Calculated properties

InVF6 (R-3) by r2SCAN+U → computed direct gap Eg^dir 1.91 eV
Fm-3m Rb2S(110) on F-43m CuBr(110) by r2SCAN+rVV10 → work of separation 0.70 J/m^2, smallest cross-interface atomic separation 2.20 Å, potential step due to the interface dipole -2.95 eV
cubic potassium bromide (100)/cubic ceria(111) interface by r2SCAN+rVV10 with HSE06 band edges → VBM of KBr relative to CeO2 0.409 eV, CBM of KBr relative to CeO2 2.45 eV
Zn2GaAl8 (C2/m) by r²SCAN → 3d orbital population per Zn atom (occupied states) 9.9, occupied Zn 3d band centre relative to EF -7.97 eV, 4s orbital population per Ga atom (occupied states) 1.2, occupied Ga 4s band centre relative to EF -5.80 eV, 4p orbital population per Ga atom (occupied states) 2.1, occupied Ga 4p band centre relative to EF -4.58 eV